Simulation summary

## tetragonal VNiMg14O16 in No. 123, at 300 K
r2SCAN+U results
lattice thermal conductivity: 33 W/(m K)
isotopically pure lattice thermal conductivity: 35 W/(m K)
lattice thermal conductivity in 100 nm grains: 14 W/(m K)
lattice thermal diffusivity: 10 mm²/s
isochoric heat capacity: 3.30 MJ/(m³ K)
heat capacity weighted anharmonic linewidth percent of frequency: 0.73